Calculated properties

CoPt$_{6}$Zn (space group P4/mmm, no. 123) was studied in DFT-r2SCAN, where its mean Bader charge (Co) equals 0.80 e, its mean Bader charge (Pt) equals -0.27 e and its mean Bader charge (Zn) equals 0.80 e.